formula	space group	functional	remark	energy of mixing from Na2HOCl and Na2HOBr in the P21/m structure [meV/atom]
Na4H2O2BrCl	Pm	HSE	doubtful: it includes the strain energy of another functional's geometry	2.922